Task: estimate the r2SCAN result for Ba2O3Pb (space group P-1) (T = 300 K).
Answer: cubic force at classical thermal amplitudes (% of harmonic) 20, percentage contribution of four-phonon processes to the scattering of heat-carrying phonons 6 and tunnelling contribution as a percentage of thermal conductivity 13

Q: What does r2SCAN+U+rVV10 give for CsI3V (space group P6_3/mmc) (T = 300 K)?
A: The cubic force at classical thermal amplitudes (% of harmonic) is 27, the percentage contribution of four-phonon processes to the scattering of heat-carrying phonons is 26 and the tunnelling contribution as a percentage of thermal conductivity is 12.